Calculated properties

Task: estimate the r2SCAN result for TbFe2B2 (I4/mmm, tetragonal).
Answer: unit cell volume 120.8 Å³, number of atoms in the cell 10 and volume per atom 12.08 Å³

Q: What does PET-OMAD-S (machine-learned potential) give for VTaC2 (P4mm, tetragonal)?
A: The unit cell volume (12 atoms) is 120.0 Å³.

Task: estimate the r²SCAN+rVV10 result for C15H16N5O3 (P-1, triclinic).
Answer: unit cell volume (78 atoms) 694.2 Å³

Q: What does PBEsol give for Ti3CdC (Pm-3m, cubic)?
A: The unit cell volume is 73.68 Å³, the number of formula units Z is 1 and the volume per atom is 14.74 Å³.

Q: What does r2SCAN give for Mg2Pb2Se3Te (Cm, monoclinic)?
A: The unit cell volume is 432.4 Å³, the number of formula units Z is 2 and the volume per atom is 27.03 Å³.

Q: What does r2SCAN give for PtAu (Pmmn)?
A: The unit cell volume (4 atoms) is 65.42 Å³.

Task: estimate the PBEsol result for magnesiochromite (MgCr2O4) (remark: not the ground state).
Answer: unit cell volume 578.0 Å³ and number of atoms in the cell 56

Task: estimate the r2SCAN result for BaSr2BPO3 (P63mc, hexagonal).
Answer: unit cell volume 321.1 Å³ and number of formula units Z 2

Task: estimate the r2SCAN result for CaRhP (P213, cubic).
Answer: unit cell volume 234.6 Å³ and number of formula units Z 4

Q: What does r2SCAN give for Ta5In3 (Cmmm, orthorhombic)?
A: The unit cell volume is 303.3 Å³, the number of atoms in the cell is 16 and the volume per atom is 18.95 Å³.

Task: estimate the r²SCAN+rVV10 result for Cs2S2O3·H2O (C2/m, monoclinic).
Answer: unit cell volume 706.0 Å³ and number of formula units Z 4

Task: estimate the PBE result for ScNi2Al (Fm-3m, cubic).
Answer: unit cell volume 222.6 Å³ and number of formula units Z 4